Simulation summary

formula  symmetry  method  remark  result
NbMoGa6  P4/mmm  HSE  -  elastic constant C13 62.83 GPa; elastic constant C33 279.5 GPa; elastic constant C44 87.88 GPa; largest spin moment on one atom 0.914 μB; Poisson's ratio (Hill average) 0.232; longitudinal speed of sound in a polycrystal 5.677 km/s
tetragonal Al2 Hf1 V1  #139  GGA-PBEsol  -  elastic constant C13 98.19 GPa; elastic constant C33 182.4 GPa; elastic constant C44 106.8 GPa; Drude plasma energy (mean over directions) 4.472 eV; Drude plasma energy (in the basal plane) 4.410 eV; Drude plasma energy (along c) 4.593 eV
CrGa2  P6/mmm  LDA  doubtful: it relaxed to a cell whose proportions differ from the given one's by over 8%  elastic constant C13 92.46 GPa; elastic constant C33 354.1 GPa; elastic constant C44 62.03 GPa; largest spin moment on one atom 0.000 μB; Poisson's ratio (Hill average) 0.380
rhombohedral F6 Ni1 V1  #148  GGA-PBEsol  not the ground state  elastic constant C13 24.17 GPa; elastic constant C33 97.38 GPa; elastic constant C44 48.26 GPa; largest spin moment on one atom 1.643 μB; Poisson's ratio (Hill average) 0.067; longitudinal speed of sound in a polycrystal 4.313 km/s
trigonal Li1 Na1 Nb2 S4  #164  GGA-PBEsol  -  elastic constant C13 40.83 GPa; elastic constant C33 141.8 GPa; elastic constant C44 48.51 GPa; Poisson's ratio (Hill average) 0.228; longitudinal speed of sound in a polycrystal 6.132 km/s; transverse speed of sound in a polycrystal 3.641 km/s
tetragonal F1 H2 K2 Rb1  #139  GGA-PBEsol  -  elastic constant C13 7.94 GPa; elastic constant C33 39.19 GPa; elastic constant C44 10.24 GPa; Poisson's ratio (Hill average) 0.233; longitudinal speed of sound in a polycrystal 3.896 km/s; transverse speed of sound in a polycrystal 2.299 km/s
tetragonal Br1 Cl1 O8 Sb4 Sc2  #139  r²SCAN  -  elastic constant C13 37.53 GPa; elastic constant C33 95.97 GPa; elastic constant C44 32.25 GPa; Poisson's ratio (Hill average) 0.260; longitudinal speed of sound in a polycrystal 5.254 km/s; transverse speed of sound in a polycrystal 2.990 km/s
hexagonal Nb3 S8 V1  #187  rVV10  -  elastic constant C13 12.50 GPa; elastic constant C33 50.99 GPa; elastic constant C44 10.98 GPa; largest spin moment on one atom 0.853 μB; Poisson's ratio (Hill average) 0.269
tetragonal Li3 Nb1 O4  #121  HSE  -  elastic constant C13 51.74 GPa; elastic constant C33 88.62 GPa; elastic constant C44 50.60 GPa; Poisson's ratio (Hill average) 0.271; longitudinal speed of sound in a polycrystal 5.836 km/s; transverse speed of sound in a polycrystal 3.271 km/s
tetragonal O4 Si1 Sr2  #139  LDA  -  elastic constant C13 96.62 GPa; elastic constant C33 289.1 GPa; elastic constant C44 80.60 GPa; Poisson's ratio (Hill average) 0.247; longitudinal speed of sound in a polycrystal 7.151 km/s; transverse speed of sound in a polycrystal 4.147 km/s
tetragonal Ga1 Hg1 In1 Te4  #82  r²SCAN  -  elastic constant C13 21.19 GPa; elastic constant C33 41.75 GPa; elastic constant C44 21.28 GPa; Poisson's ratio (Hill average) 0.259; longitudinal speed of sound in a polycrystal 2.839 km/s; transverse speed of sound in a polycrystal 1.620 km/s